Computed values

When a (11-1) slab of K4Ti3S14 (C2/c, No. 15) (K termination above S) is calculated with DFT-r2SCAN, the specific surface energy is 0.21 J/m².
We ran DFT-r2SCAN on SmCo2P2 (I4/mmm, No. 139) and found that its resistivity–mean free path product along the worst axis is 18.7 ×10⁻¹⁶ Ω m².
We ran PBEsol+DMFT on HfVS2Te2 (P-3m1, No. 164) (fixed HfSnS2Te2 cell) and found that its maximum dynamically screened moment of a d shell in the paramagnetic state is 1.628 μ_B, its largest instantaneous d-shell magnetic moment is 2.179 μ_B and its quasi-particle mass in units of the bare band mass is 3.013.
We ran DFT-r2SCAN on TaNiB (P21/m, No. 11) and found that its theoretical E_g is 0.00 eV.
When Cs2ZnTe2 (Ibam) is calculated with r2SCAN+rVV10, the average net Bader charge per Cs atom is 0.76 e, the average net Bader charge per Zn atom is 0.56 e and the average net Bader charge per Te atom is -1.04 e.
We ran DFT-r2SCAN on SrHgAs2O7 (P-1) and found that its mean Bader basin volume V_Bader of Sr is 17.1 Å3, its mean Bader basin volume V_Bader of Hg is 18.0 Å3, its mean Bader basin volume V_Bader of As is 7.7 Å3 and its mean Bader basin volume V_Bader of O is 14.9 Å3.
When CaMgPtIn (Cmc21, No. 36) is calculated with DFT-r2SCAN, the bulk modulus K is 64 GPa.
When Na2PbP2O7 (P-1, No. 2) is calculated with DFT-r2SCAN (remark: without LO-TO splitting), the highest optical phonon frequency at Γ is 1168 cm⁻¹.